Computed values

La₃CoSiS₇ (P6₃, hexagonal); r2SCAN; shear modulus: 33.1 GPa; Young's modulus: 85.4 GPa; Poisson ratio: 0.29; density: 4.54 g/cm³; hydrostatic bulk modulus: 67.2 GPa; universal anisotropy index: 0.07
rutile GeO₂, interstitial Ag (Agᵢ) diffusion, 2+ charge state, unpaired electrons: 1; CCSD(T) embedded in RPA+ (remark: this method missed its lab check); migration barrier (along [0 0 1]): 0.33 eV
CmSb₃S₆ (P2₁/m, monoclinic), Mössbauer hyperfine parameters of 121Sb; r2SCAN+rVV10; mean isomer shift against InSb: -5.84 mm/s
Ti5SnSb2 (I4/mcm); r2SCAN; shear modulus: 57.0 GPa; Young's modulus: 148 GPa; Poisson ratio: 0.30; density: 6.69 g/cm³; hydrostatic bulk modulus: 122 GPa